Computed values

* Fe3As2O8 (P-1): DFT-PBEsol conventional cell volume (Z = 1) 159.8 Å³
* 3R-TaSe2 (R3m): r²SCAN+D3(BJ) unit cell volume (hexagonal axes) 198.9 Å³, number of formula units Z 3
* SrGaSiH (P3m1): DFT-PBE volume of the conventional unit cell (4 atoms) 76.46 Å³, volume per atom 19.12 Å³
* AgCu4NiSn2 (R3m): PET-OMat-S (machine-learned potential) unit cell volume (hexagonal axes) 361.3 Å³, number of formula units Z 3